formula; space group; case; theory; remark; result
Ba2Ge2Te5; Pna21; (010) surface, ending in Te over Ge, Te, Ba, Ba and Te, from the bulk band edges; HSE06; -; surface ionisation energy 5.03 eV
K2Na2HgAs2; R-3m; (11-20) surface, 5.3 Å film; HSE06; -; surface ionisation energy 3.26 eV
Ag1 Ga1 S4 Zn2(001) slab; No. 121; terminated by half a plane of Zn over 2 S, from the bulk band edges; r2SCAN; -; surface ionisation energy 5.77 eV
Ca2 In1 O6 Rh1(010) slab; No. 14; terminated by O over O, from the bulk band edges; HSE06; -; surface ionisation energy 5.59 eV
Ir1 O4 Y1(100) slab; No. 14; terminated by O over Y, O and IrO, from the bulk band edges; HSE06; -; surface ionisation energy 5.25 eV
Hf1 S6 Zr1(001) slab; No. 6; terminated by 2 S over Hf, from the bulk band edges; r²SCAN+rVV10; -; surface ionisation energy 6.40 eV
Sr2MgWO6; I4/m; (100) surface, ending in O over O, from the bulk band edges; r2SCAN; -; surface ionisation energy 6.56 eV
Ag2Ga2Te3Se; C2; (11-1) surface, ending in Se over AgGa, from the bulk band edges; r²SCAN+rVV10; -; surface ionisation energy 5.26 eV
Ge8 S3 Se1 Te4; -; two-dimensional (2D) nanosheet; HSE06; doubtful; ionisation energy 4.37 eV
Ag1 As1 F7(010) slab; No. 62; terminated by 2 F over AgAsF₃, from the bulk band edges; HSE06; -; surface ionisation energy 10.32 eV
As2 Cu1 O8 Sr2(310) slab; No. 12; terminated by 3 O over O, from the bulk band edges; HSE06; -; surface ionisation energy 8.16 eV
Ge1 S2(100) slab; No. 43; slab thickness = 11.9 Å; WC; doubtful: the cells may differ in a second way, such as a distortion that only some of them made, so their differences needn't come from the stated change; surface ionisation energy 5.90 eV